First-principles data

- V0.625Ge0.375O2 (No. 136), randomly substituted solid solution: r2SCAN+U formation energy from the elements -2.26 eV per atom
- Pr2Be2GeO7 (No. 113), (201) surface plane, top layer a half layer of O, then a half layer of O and O, from the bulk band edges: HSE06 hybrid DFT (remark: 4f levels left out) conduction band minimum below the vacuum level 0.96 eV
- Cu3Nb2O8 (P-1): r2SCAN meta-GGA gravimetric heat capacity at constant volume (298 K) 0.494 J/(g K)
- Ba2Se3 (No. 2), (001) surface plane, t_film = 6.5 Å: r2SCAN meta-GGA conduction band minimum below the vacuum level 2.13 eV
- FeB-type YNi (No. 62): r2SCAN meta-GGA superconducting gap Δ 0.019 meV, London penetration depth λ_L 65 nm, coherence length 3000 nm, phonon-enhanced Sommerfeld coefficient 4.5 mJ/(K² mol of formula units), density of states at the Fermi level for both spins 0.69 per eV per atom, plasma frequency 3.6 eV
- a-Si0.73Y0.27O0.782N0.722: r2SCAN+rVV10 (remark: a learned potential made the glass) Cahill-Pohl lower limit to the thermal conductivity at 300 K 1.3 W/m-K, Cahill-Pohl minimum thermal conductivity at high temperature 1.6 W/m-K, longitudinal sound velocity v_l 7.15 km/s, transverse sound velocity 4.01 km/s
- Mg2PtSi (P63/mmc): r2SCAN meta-GGA incompressibility 108 GPa
- ThFeAl (No. 74): r2SCAN meta-GGA calculated energy gap 0.00 eV
- YPt2/AlGaSb2(001) contact: r2SCAN meta-GGA interfacial energy 0.23 J/m²
- CoMn2Ti3(PO4)6 (No. 1): HSE06 hybrid DFT calculated direct band gap 2.56 eV
- Mo3WSe12 (No. 2): PET-MAD-S 1.6 (machine-learned potential) (remark: without LO-TO splitting) highest-frequency Γ mode without LO–TO splitting 281 1/cm
- Ca2MgZn3Al4 (No. 115): r2SCAN meta-GGA incompressibility 60 GPa
- LaPtAsF (P4/nmm): optB88-vdW DOS within ~0.2 eV of E_F 0.826 states/eV per atom
- Nb2PdS6 (No. 12): r2SCAN+SOC (remark: The undoped crystal's own electrons and holes change the coefficient by 10 μV/K or more up to 10²⁰ per cm³ at 300 K, up to 10²⁰ at 600 K and up to 10²¹ at 900 K, and the second set's often at heavier doping and lower temperature too. Those values, of which some even have their sign reversed, hang on the overlap, and on giving electrons and holes the same relaxation time. r2SCAN can close a real gap. HSE06 gives these bands a gap of 0.01 eV) 300 K thermoelectric power (TEP) without doping -19 uV/K, 600 K thermoelectric power (TEP) without doping -21 uV/K, 900 K thermoelectric power (TEP) without doping -20 uV/K
- Sr2CuAu3Ge4 (No. 115): r2SCAN meta-GGA reflectance trough wavelength 470 nm, minimum reflectance of the dip 36 %
- C12H14Br2CuN2 (No. 14): r2SCAN+rVV10 formation energy from the elements -0.10 eV per atom